First-principles data

## Cd2SnSiAs4 [I-4]
r2SCAN+rVV10 results
B/G ratio: 2.18
longitudinal acoustic velocity: 4.36 km/s
sound velocity v_T (shear mode): 2.32 km/s
Debye sound velocity v_D: 2.60 km/s
Debye characteristic temperature: 262 K
minimum lattice thermal conductivity: 0.57 W/(m K)

## LaGaTe2 [P21/m]
r2SCAN+rVV10 results
B/G ratio: 1.54
longitudinal acoustic velocity: 3.80 km/s
sound velocity v_T (shear mode): 2.24 km/s
Debye sound velocity v_D: 2.48 km/s
Debye characteristic temperature: 240 K
minimum lattice thermal conductivity: 0.48 W/(m K)